{"compound": "CsSbO₃", "space_group": "R3̄", "method": "HSE", "total spin moment [μB/formula unit]": 0.00}
{"compound": "LiPr₂S₃H", "space_group": "Immm", "method": "PBEsol+SOC", "remark": "another spin order may be lower", "total magnetic moment [μB/formula unit]": 3.90}
{"compound": "Mg₆SbAsN₂", "space_group": "P4/mmm", "method": "r²SCAN+rVV10", "net magnetic moment [μB/formula unit]": 0.00}
{"compound": "Fe₄CoNi", "space_group": "Pm", "method": "rSCAN", "remark": "another spin order may be lower", "total magnetic moment per formula unit [μB]": 13.31}
{"compound": "MnCoNiSb", "space_group": "F4̄3m", "method": "r²SCAN", "magnetic moment [μB/formula unit]": 6.0}
{"compound": "TaFeSb", "space_group": "P6₃mc", "method": "r²SCAN", "total magnetic moment [μB/formula unit]": 0.00}
{"compound": "Sr2ZnS3", "space_group": "Pnma", "method": "HSE", "total spin moment [μB/formula unit]": 0.00}
{"compound": "NaRhF₆", "space_group": "R3̄", "method": "GGA-PBEsol", "remark": "other calculations of this phase find no net moment", "total magnetic moment per formula unit [μB]": 2.0}